Calculated properties

Formula & Space group & Method & Result \\
\hline
HoOsB$_4$ & Pbam & DFT-r2SCAN & Ho 5d partial density of states at the Fermi level per eV per Ho atom 0.14; Os 5d partial density of states at the Fermi level per eV per Os atom 0.35; B 2p partial density of states at the Fermi level per eV per B atom 0.072 \\
CuAl & Cm & DFT-r2SCAN & Cu 3d partial density of states at the Fermi level per eV per Cu atom 0.066; Al 3p partial density of states at the Fermi level per eV per Al atom 0.18 \\
VMnRuAl & F-43m & DFT-r2SCAN & V 3d partial density of states at the Fermi level per eV per V atom 0.28; Mn 3d partial density of states at the Fermi level per eV per Mn atom 1.22; Ru 4d partial density of states at the Fermi level per eV per Ru atom 0.48; Al 3p partial density of states at the Fermi level per eV per Al atom 0.041 \\
Cu3SeS2 & Cmcm & DFT-r2SCAN & Cu 3d partial density of states at the Fermi level per eV per Cu atom 0.23; Se 4p partial density of states at the Fermi level per eV per Se atom 0.32; S 3p partial density of states at the Fermi level per eV per S atom 0.28 \\
YMgCu$_2$ & Amm2 & DFT-r2SCAN & Y 4d partial density of states at the Fermi level per eV per Y atom 1.27; Cu 3d partial density of states at the Fermi level per eV per Cu atom 0.11 \\
Ba$_8$RhAu$_3$ & C222 & DFT-r2SCAN & Ba 5d partial density of states at the Fermi level per eV per Ba atom 0.54; Rh 4d partial density of states at the Fermi level per eV per Rh atom 0.072; Au 5d partial density of states at the Fermi level per eV per Au atom 0.014 \\
B19 Ti$_2$NiCu & Pmm2 & DFT-r2SCAN & Ti 3d partial density of states at the Fermi level per eV per Ti atom 0.71; Ni 3d partial density of states at the Fermi level per eV per Ni atom 0.39; Cu 3d partial density of states at the Fermi level per eV per Cu atom 0.090 \\
W$_3$Mo & Cmmm & DFT-r2SCAN & W 5d partial density of states at the Fermi level per eV per W atom 0.33; Mo 4d partial density of states at the Fermi level per eV per Mo atom 0.42 \\
LaNi$_2$BiAs & P4/nmm & DFT-r2SCAN & La 5d partial density of states at the Fermi level per eV per La atom 0.29; La 4f partial density of states at the Fermi level per eV per La atom 0.084; Ni 3d partial density of states at the Fermi level per eV per Ni atom 0.48; Bi 6s partial density of states at the Fermi level per eV per Bi atom 0.020; Bi 6p partial density of states at the Fermi level per eV per Bi atom 0.31; As 4s partial density of states at the Fermi level per eV per As atom 0.027 \\
Sc2AgIn & P4/mmm & DFT-r2SCAN & Sc 3d partial density of states at the Fermi level per eV per Sc atom 1.18; Ag 4d partial density of states at the Fermi level per eV per Ag atom 0.088; In 5s partial density of states at the Fermi level per eV per In atom 0.017; In 5p partial density of states at the Fermi level per eV per In atom 0.27 \\
CaLa2Zn8 & Immm & DFT-r2SCAN & Ca 3d partial density of states at the Fermi level per eV per Ca atom 0.66; La 5d partial density of states at the Fermi level per eV per La atom 1.20; La 4f partial density of states at the Fermi level per eV per La atom 0.13; Zn 3d partial density of states at the Fermi level per eV per Zn atom 0.008 \\
EuCo$_2$(AsO$_4$)$_2$ & R-3 & r²SCAN+U & Eu 5d partial density of states at the Fermi level per eV per Eu atom 0.001; Eu 4f partial density of states at the Fermi level per eV per Eu atom 1.54; Co 3d partial density of states at the Fermi level per eV per Co atom 0.003; As 4s partial density of states at the Fermi level per eV per As atom 0.00; As 4p partial density of states at the Fermi level per eV per As atom 0.00; O 2p partial density of states at the Fermi level per eV per O atom 0.001 \\
InV4Te8 & F-43m & r²SCAN+rVV10 & In 5s partial density of states at the Fermi level per eV per In atom 0.001; In 5p partial density of states at the Fermi level per eV per In atom 0.016; V 3d partial density of states at the Fermi level per eV per V atom 0.16; Te 5s partial density of states at the Fermi level per eV per Te atom 0.001; Te 5p partial density of states at the Fermi level per eV per Te atom 0.023 \\
Cu$_5$Au$_6$As & Immm & DFT-r2SCAN & Cu 3d partial density of states at the Fermi level per eV per Cu atom 0.11; Au 5d partial density of states at the Fermi level per eV per Au atom 0.086; As 4s partial density of states at the Fermi level per eV per As atom 0.044; As 4p partial density of states at the Fermi level per eV per As atom 0.54 \\
Y2Rh3IrSi4 & P-4m2 & DFT-r2SCAN & Y 4d partial density of states at the Fermi level per eV per Y atom 0.80; Rh 4d partial density of states at the Fermi level per eV per Rh atom 0.41; Ir 5d partial density of states at the Fermi level per eV per Ir atom 0.31; Si 3p partial density of states at the Fermi level per eV per Si atom 0.37 \\
Pt2Ge5 & C2/c & DFT-r2SCAN & Pt 5d partial density of states at the Fermi level per eV per Pt atom 0.13; Ge 4s partial density of states at the Fermi level per eV per Ge atom 0.054; Ge 4p partial density of states at the Fermi level per eV per Ge atom 0.18 \\
MgHfCoRh & F-43m & DFT-r2SCAN & Hf 5d partial density of states at the Fermi level per eV per Hf atom 0.49; Co 3d partial density of states at the Fermi level per eV per Co atom 0.26; Rh 4d partial density of states at the Fermi level per eV per Rh atom 0.22 \\
BaTaS$_3$ & Pm-3m & DFT-r2SCAN & Ba 5d partial density of states at the Fermi level per eV per Ba atom 0.062; Ta 5d partial density of states at the Fermi level per eV per Ta atom 0.85; S 3p partial density of states at the Fermi level per eV per S atom 0.088 \\
CoAgSn$_4$ & C2/c & DFT-r2SCAN & Co 3d partial density of states at the Fermi level per eV per Co atom 0.85; Ag 4d partial density of states at the Fermi level per eV per Ag atom 0.077; Sn 5s partial density of states at the Fermi level per eV per Sn atom 0.084; Sn 5p partial density of states at the Fermi level per eV per Sn atom 0.34 \\
Sc4IrZn2Ga & R-3m & DFT-r2SCAN & Sc 3d partial density of states at the Fermi level per eV per Sc atom 0.70; Ir 5d partial density of states at the Fermi level per eV per Ir atom 0.17; Zn 3d partial density of states at the Fermi level per eV per Zn atom 0.015; Ga 4s partial density of states at the Fermi level per eV per Ga atom 0.011; Ga 4p partial density of states at the Fermi level per eV per Ga atom 0.26 \\
BaZn$_2$Al$_2$ & I4/mmm & DFT-r2SCAN & Ba 5d partial density of states at the Fermi level per eV per Ba atom 0.61; Zn 3d partial density of states at the Fermi level per eV per Zn atom 0.011; Al 3p partial density of states at the Fermi level per eV per Al atom 0.41 \\
Mn2Pd2Pt & Immm & DFT-r2SCAN & Mn 3d partial density of states at the Fermi level per eV per Mn atom 0.23; Pd 4d partial density of states at the Fermi level per eV per Pd atom 0.29; Pt 5d partial density of states at the Fermi level per eV per Pt atom 0.20 \\
Sr$_3$In$_2$Ga$_3$ & Cmcm & DFT-r2SCAN & Sr 4d partial density of states at the Fermi level per eV per Sr atom 0.26; In 5s partial density of states at the Fermi level per eV per In atom 0.021; In 5p partial density of states at the Fermi level per eV per In atom 0.17; Ga 4s partial density of states at the Fermi level per eV per Ga atom 0.026; Ga 4p partial density of states at the Fermi level per eV per Ga atom 0.32 \\
LaMnRhP$_2$ & I-4m2 & DFT-r2SCAN & La 5d partial density of states at the Fermi level per eV per La atom 0.46; La 4f partial density of states at the Fermi level per eV per La atom 0.12; Mn 3d partial density of states at the Fermi level per eV per Mn atom 0.55; Rh 4d partial density of states at the Fermi level per eV per Rh atom 0.74; P 3p partial density of states at the Fermi level per eV per P atom 0.35 \\